Calculated properties

compound & space group & theory & result & expt. \\
\hline
monoclinic Li3 S6 Sb1 Tb2 & C2/m, #12 & r²SCAN & m_h at 5° to [100] 0.55 m_0; hole effective mass at 5° from the normal to the ab plane 1.1 m_0; hole eff. mass (b direction) 1.6 m_0 & - \\
trigonal Cl6 Cs1 Tc1 Tl1 & P-31c, #163 & r2SCAN+rVV10 & effective hole mass parallel to the ab plane 13 m_0; c-axis hole effective mass 14 m_0 & - \\
orthorhombic K2 Na3 O4 Tl1 & Pnnm, #58 & r²SCAN & hole eff. mass (b direction) 3.6 m_0; c-axis hole effective mass 5.9 m_0; effective mass of holes in the a direction 14 m_0 & - \\
trigonal Cl6 In1 Nd1 Pb1 & P-31c, #163 & r2SCAN+rVV10 & effective hole mass parallel to the ab plane 1.5 m_0; c-axis hole effective mass 26 m_0 & - \\
monoclinic C4H16In2N2Sb2Se7 & C2/c, #15 & r2SCAN+rVV10 & hole eff. mass (b direction) 1.5 m_0; effective mass of holes in the a direction 2.0 m_0; m_h* (⊥ ab plane) 31 m_0 & - \\
triclinic Bi2 F12 Hg1 & P-1, #2 & r2SCAN+rVV10 & hole effective mass m_h* at 11° to the [110] axis 6.5 m_0; hole effective mass at 18° from the normal to the ab plane 30 m_0; hole effective mass m_h* at 24° to the [1−10] axis 38 m_0 & - \\
tetragonal thallium monoselenide & - & r2SCAN+rVV10 & effective hole mass parallel to the ab plane 0.35 m_0; c-axis hole effective mass 0.99 m_0 & hole mass 0.6 m_e (tetragonal, density-of-states) \\
triclinic K4 S11 Ta2 & P-1, #2 & r2SCAN+rVV10 & m_h at 9° to [100] 5.1 m_0; hole effective mass m_h* at 7° from the b* axis 7.0 m_0; valence-band hole effective mass at an angle of 8° to c 13 m_0 & - \\
Sb2TeS2 & R3m & r2SCAN+rVV10 & effective hole mass parallel to the ab plane 0.40 m_0; c-axis hole effective mass 0.34 m_0 & - \\
orthorhombic ordered PbTe0.25Se0.75 & Cmmm, #65 & r2SCAN+rVV10 & c-axis hole effective mass 0.13 m_0; effective mass of holes in the a direction 0.14 m_0; hole eff. mass (b direction) 0.20 m_0 & - \\
rhombohedral Br6 Rb3 Sn1 & R-3, #148 & r2SCAN+rVV10 & effective hole mass parallel to the ab plane 7.8 m_0; c-axis hole effective mass 7.5 m_0 & - \\
monoclinic Co5 Fe1 O12 & C2/m, #12 & r2SCAN+U+rVV10 & m_h at 2° to [100] 2.3 m_0; hole eff. mass (b direction) 3.1 m_0; hole effective mass at 2° from the normal to the ab plane 4.5 m_0 & - \\
monoclinic Ge1 Rh1 Te1 & P2_1, #4 & r²SCAN & m_h* normal to the bc plane 0.29 m_0; c-axis hole effective mass 0.83 m_0; hole eff. mass (b direction) 1.0 m_0 & - \\
orthorhombic Ag1 Br3 Hg1 & Cmc2_1, #36 & r2SCAN+rVV10 & hole eff. mass (b direction) 1.5 m_0; c-axis hole effective mass 1.7 m_0; effective mass of holes in the a direction 3.4 m_0 & - \\
monoclinic In1 Sb1 Se1 & Cm, #8 & r2SCAN+rVV10 & m* of holes at 4° from the normal to (100) 0.34 m_0; valence-band hole effective mass at an angle of 4° to c 0.75 m_0; hole eff. mass (b direction) 2.2 m_0 & - \\
triclinic Cl4 Cs1 Gd1 & P-1, #2 & r2SCAN+rVV10 & hole effective mass m_h* at 3° to the [110] axis 2.6 m_0; hole effective mass m_h* at 10° to the [1−10] axis 5.8 m_0; hole effective mass at 11° from the normal to the ab plane 26 m_0 & - \\
TlNbO4 & P2/c & r²SCAN & hole effective mass m_h* at 16° to the [10−1] axis 1.3 m_0; hole effective mass m_h* at 13° to the [101] axis 2.5 m_0; hole eff. mass (b direction) 3.4 m_0 & - \\
tetragonal F8 Tl3 U1 & I4/mmm, #139 & r2SCAN+U & effective hole mass parallel to the ab plane 2.7 m_0 & - \\
orthorhombic Au1 Cs1 S2 Zn1 & Cmme, #67 & r2SCAN+rVV10 & effective mass of holes in the a direction 0.20 m_0; hole eff. mass (b direction) 3.5 m_0; c-axis hole effective mass 3.6 m_0 & - \\
orthorhombic Ba3 Cl1 O10 P3 & Pca2_1, #29 & r²SCAN & hole eff. mass (b direction) 3.2 m_0; c-axis hole effective mass 7.8 m_0; effective mass of holes in the a direction 12 m_0 & - \\
hexagonal ordered CeI1.5Cl1.5 & P-6, #174 & r2SCAN+U & c-axis hole effective mass 2.7 m_0 & - \\
KY(SO4)2 & R-3 & r²SCAN & effective hole mass parallel to the ab plane 5.4 m_0; c-axis hole effective mass 5.3 m_0 & - \\
K3CeU2Se6 & C2/m & r2SCAN+rVV10 & effective mass of holes in the a direction 2.3 m_0; hole eff. mass (b direction) 2.3 m_0 & - \\
TlPmMo2O8 & P4/nnc & r²SCAN & effective hole mass parallel to the ab plane 1.7 m_0; c-axis hole effective mass 9.0 m_0 & - \\